DFT results

- K2O6SnTl2 (#12): r2SCAN + spin-orbit coupling magnitude of the valence-band spin splitting 0.00 meV, coefficient α of the SOC-induced valence-band spin splitting 0.00 eV Å, conduction-electron spin splitting 0.00 meV, spin-splitting strength α in the conduction band 0.00 eV Å
- Ca3P2 (#12): r2SCAN + spin-orbit coupling magnitude of the valence-band spin splitting 0.00 meV, coefficient α of the SOC-induced valence-band spin splitting 0.00 eV Å, conduction-electron spin splitting 0.00 meV, spin-splitting strength α in the conduction band 0.00 eV Å
- AsBrF6Rb2 (#12): r2SCAN + spin-orbit coupling magnitude of the valence-band spin splitting 0.00 meV, coefficient α of the SOC-induced valence-band spin splitting 0.00 eV Å, conduction-electron spin splitting 0.00 meV, spin-splitting strength α in the conduction band 0.00 eV Å
- C13H9AlBCl6N (#2): r2SCAN + spin-orbit coupling magnitude of the valence-band spin splitting 0.00 meV, coefficient α of the SOC-induced valence-band spin splitting 0.00 eV Å, conduction-electron spin splitting 0.00 meV, spin-splitting strength α in the conduction band 0.00 eV Å